DFT results

r2SCAN+rVV10 run on TcCl₂F₂ [Immm] finished: mean-field ordering temperature = 589 K, TCW = -629 K, magnon bandwidth = 61 meV, maximum magnon velocity v_max = 28 km/s, minimum spin-wave velocity = 5.7 km/s